Simulation summary

* VGaRu₂ (No. 123): HSE12s density of states within about 0.2 eV of the Fermi level 0.203 states/eV per atom, mean Fermi velocity 4.202 10⁵ m/s, shear modulus (Hill average) 148.0 GPa, Young's modulus (Hill average) 376.7 GPa, elastic constant C11 447.0 GPa, elastic constant C12 199.4 GPa
* TiAu2 (P4/nmm): PBEsol density of states within about 0.2 eV of the Fermi level 0.460 states/eV per atom, shear modulus (Hill average) 50.04 GPa, Young's modulus (Hill average) 136.2 GPa, elastic constant C11 181.6 GPa, elastic constant C12 155.9 GPa, elastic constant C13 144.1 GPa
* FePt₂Zn (No. 123), (110)-oriented surface, film thickness 9.8 Å: r2SCAN density of states within about 0.2 eV of the Fermi level 0.523 states/eV per atom, spin polarisation near the Fermi level -48.97 %, largest spin moment on one atom 3.451 μB
* NiSn (No. 194), +0.75% uniaxial strain parallel to [0001]: HSE06 density of states within about 0.2 eV of the Fermi level 0.398 states/eV per atom, mean Fermi velocity 9.369 10⁵ m/s, energy relative to the unstrained cell 0.357 meV/atom, uniaxial stress, positive in tension 1.023 GPa
* Y₃Ru₂Au (No. 123), (110)-oriented surface, film thickness 4.8 Å: PBEsol (remark: doubtful) density of states within about 0.2 eV of the Fermi level 0.712 states/eV per atom
* CaPd₂SiAs (No. 107): WC density of states within about 0.2 eV of the Fermi level 0.499 states/eV per atom
* Lu₂N (No. 166): vdW-DF-cx density of states within about 0.2 eV of the Fermi level 0.767 states/eV per atom
* MnAu₅ (No. 189), [0001]–[11̄00] shear strain: +2.25%: r2SCAN density of states within about 0.2 eV of the Fermi level 0.334 states/eV per atom, spin polarisation near the Fermi level -19.36 %, largest spin moment on one atom 4.431 μB, energy relative to the unstrained cell 0.656 meV/atom, shear stress 0.570 GPa
* ordered Ta₁.₅Nb₀.₅WCo (No. 25): optB88-vdW density of states within about 0.2 eV of the Fermi level 0.913 states/eV per atom
* Pt₇Li₃ (No. 12): r2SCAN density of states within about 0.2 eV of the Fermi level 0.561 states/eV per atom
* Ta₄Ir₅Zn (No. 123), (110)-oriented surface, film thickness 8.1 Å: HSE06 density of states within about 0.2 eV of the Fermi level 0.539 states/eV per atom
* Ti₄Ru₅Sn (No. 123), (101)-oriented surface, film thickness 9.0 Å: HISS density of states within about 0.2 eV of the Fermi level 0.270 states/eV per atom
* BaPd₂Ag₄ (No. 139): LDA density of states within about 0.2 eV of the Fermi level 0.332 states/eV per atom
* full-Heusler TiCo₂Ge, +2% (110) biaxial strain: r2SCAN density of states within about 0.2 eV of the Fermi level 0.207 states/eV per atom, mean Fermi velocity 4.305 10⁵ m/s, spin polarisation near the Fermi level 99.52 %, largest spin moment on one atom 1.213 μB, energy relative to the unstrained cell 11.01 meV/atom, mean in-plane stress, positive in tension 6.917 GPa
* InBiO₂ (No. 194), (101̄0)-oriented surface, film thickness 8.7 Å: HSE06 density of states within about 0.2 eV of the Fermi level 0.130 states/eV per atom
* MnCo₂ (No. 63), (010)-oriented surface, film thickness 6.3 Å: PBEsol density of states within about 0.2 eV of the Fermi level 1.542 states/eV per atom, spin polarisation near the Fermi level -23.34 %, largest spin moment on one atom 1.136 μB
* Al5N3PAs (R3m): rMS-RPBEl density of states within about 0.2 eV of the Fermi level 0.109 states/eV per atom
* Ru₂Ni (No. 63), (001)-oriented surface, film thickness 4.2 Å: PBEsol density of states within about 0.2 eV of the Fermi level 1.433 states/eV per atom
* Nb₂Co (No. 140), (101)-oriented surface, film thickness 9.6 Å: LDA density of states within about 0.2 eV of the Fermi level 1.195 states/eV per atom
* CuPSe (Pnma), (001) surface, 5.4 Å film: HSE06 (remark: doubtful) density of states within about 0.2 eV of the Fermi level 0.317 states/eV per atom
* ordered ScInSe₁.₅Te₁.₅ (No. 6), pressurized to 4 GPa: SCAN density of states within about 0.2 eV of the Fermi level 0.254 states/eV per atom
* FeB-type hafnium monosilicide, +1.5% (100) biaxial strain: LAK density of states within about 0.2 eV of the Fermi level 0.200 states/eV per atom
* ZrPtPd₂ (No. 63): rSCAN density of states within about 0.2 eV of the Fermi level 0.268 states/eV per atom
* Ti₄Nb₄Rh (No. 139): r2SCAN+D3(BJ) density of states within about 0.2 eV of the Fermi level 1.390 states/eV per atom